DFT-HSE06 predicts that C on O's site in Y2Mo3O12 [P-421m] (site 4e at 0.37 0.87 0.69) (remark: further charges may be stable) has a (1-/1+) CTL above the VBM of 3.40 eV, a (1-/1+) CTL below the CBM of 1.63 eV, a (2-/1-) CTL above the VBM of 4.29 eV and a (2-/1-) CTL below the CBM of 0.74 eV.
DFT-r2SCAN predicts that Ca2FePt3Si4 [P-4m2] has a slope of ln(magnetic moment) vs. ln(volume) of 1.31 and a bulk modulus of elasticity of 126 GPa.
r2SCAN+rVV10 with HSE06 band edges gives the Cs2SnCl6(100) (Fm-3m)/SnO(001) (P4/nmm) heterojunction a hole barrier from Cs2SnCl6 into SnO of -2.90 eV and an electron barrier from SnO into Cs2SnCl6 of 0.78 eV.
r2SCAN+rVV10 predicts that KAuZrSe3 [P21/m] has an average K Bader charge of 0.81 e, an average Au Bader charge of -0.16 e, an average Zr Bader charge of 2.03 e and an average Se Bader charge of -0.90 e.
DFT-PBEsol gives W2IrCo [P4/mmm] (on the lattice of W2IrRh) an in-plane ρλ product of 7.664 10⁻¹⁶ Ω m² and a ρλ figure of merit for c-axis transport of 13.09 10⁻¹⁶ Ω m².
DFT-HSE06 gives a Sb substitutional on Ga (SbGa) in alpha-GaN (remark: further charges may be stable) a (1+/2+) CTL above the VBM of 2.69 eV, a (1+/2+) CTL below the CBM of 0.51 eV, a (0/1+) CTL above the VBM of 2.80 eV and a (0/1+) CTL below the CBM of 0.39 eV.
r2SCAN+rVV10 predicts that RbGdIn7Ga3Te12 [C2] has an average volume per atom of 32.4 A^3/atom.
DFT-PBEsol predicts that Ba2LaIrO6 [C2/m] (-0.5% biaxial strain in the (001) plane) has an average volume per atom of 15.4 A^3/atom.